Calculated properties

pentacopper silicide [Cmmm] was studied in DFT-r2SCAN, where its percent a-axis strain at 1% volumetric strain equals 0.42, its per cent change in b-axis length for a unit-cell volume change of 1 per cent equals 0.15 and its per cent change in c-axis length for a unit-cell volume change of 1 per cent equals 0.42.
Within DFT-r2SCAN, LaSeF [P63/mmc] is found to have a percent a-axis strain at 1% volumetric strain of 0.25 and a per cent change in c-axis length for a unit-cell volume change of 1 per cent of 0.50.
Within DFT-r2SCAN, SrTa4O11 [P6322] is found to have a percent a-axis strain at 1% volumetric strain of 0.38 and a per cent change in c-axis length for a unit-cell volume change of 1 per cent of 0.24.
Within DFT-r2SCAN, Ti5CN4 [R-3m] is found to have a percent a-axis strain at 1% volumetric strain of 0.33 and a per cent change in c-axis length for a unit-cell volume change of 1 per cent of 0.34.
Within r2SCAN+rVV10, K2CuVS4 [Fddd] is found to have a percent a-axis strain at 1% volumetric strain of 0.11, a per cent change in b-axis length for a unit-cell volume change of 1 per cent of 0.46 and a per cent change in c-axis length for a unit-cell volume change of 1 per cent of 0.43.
CdZnSe2 [Pmn21] was studied in r2SCAN+rVV10, where its percent a-axis strain at 1% volumetric strain equals 0.38, its per cent change in b-axis length for a unit-cell volume change of 1 per cent equals 0.29 and its per cent change in c-axis length for a unit-cell volume change of 1 per cent equals 0.33.
barium hexafluorostannate [R-3] was studied in DFT-r2SCAN, where its percent a-axis strain at 1% volumetric strain equals 0.36 and its per cent change in c-axis length for a unit-cell volume change of 1 per cent equals 0.28.
BaCuTe2O7 [Ama2] was studied in DFT-r2SCAN, where its percent a-axis strain at 1% volumetric strain equals 0.10, its per cent change in b-axis length for a unit-cell volume change of 1 per cent equals 0.69 and its per cent change in c-axis length for a unit-cell volume change of 1 per cent equals 0.20.
Within r2SCAN+rVV10, 1T-titanium(IV) selenide is found to have a percent a-axis strain at 1% volumetric strain of 0.15 and a per cent change in c-axis length for a unit-cell volume change of 1 per cent of 0.70.
SrBi2Nb2O9 [Cmc21] was studied in DFT-r2SCAN, where its percent a-axis strain at 1% volumetric strain equals 0.41, its per cent change in b-axis length for a unit-cell volume change of 1 per cent equals 0.23 and its per cent change in c-axis length for a unit-cell volume change of 1 per cent equals 0.36.
Ti5Te4 [I4/m] was studied in DFT-r2SCAN, where its percent a-axis strain at 1% volumetric strain equals 0.23 and its per cent change in c-axis length for a unit-cell volume change of 1 per cent equals 0.54.
Within DFT-r2SCAN, Zr3Rh4 [R-3] is found to have a percent a-axis strain at 1% volumetric strain of 0.34 and a per cent change in c-axis length for a unit-cell volume change of 1 per cent of 0.32.
Gd6IrO12 [R-3] was studied in DFT-r2SCAN, where its percent a-axis strain at 1% volumetric strain equals 0.32 and its per cent change in c-axis length for a unit-cell volume change of 1 per cent equals 0.36.